* CsMg2Zn2P3 (space group P-4m2): r2SCAN meta-GGA Bader partial charge averaged over Cs sites 0.79 e, Bader partial charge averaged over Mg sites 1.63 e, Bader partial charge averaged over Zn sites 0.49 e, Bader partial charge averaged over P sites -1.68 e